1. tetragonal WO$_{3}$ [P4/nmm], (001) face, terminated by half a layer of O over W, from the bulk band edges: DFT-HSE06 surface ionization potential (IP) 8.59 eV
2. Ga$_{2}$GeTe [I$\bar{4}$2d], (110) face: r²SCAN+rVV10 surface ionization potential (IP) 4.81 eV
3. 2H-AgFeO2 [P63/mmc], (11-20) surface, ending in half a plane of AgFeO2 over AgFeO2, from the bulk band edges: DFT-HSE06 surface ionization potential (IP) 5.88 eV
4. CaOCl [C2/m], two-dimensional crystal, number of layers: 3: rVV10 surface ionization potential (IP) 7.49 eV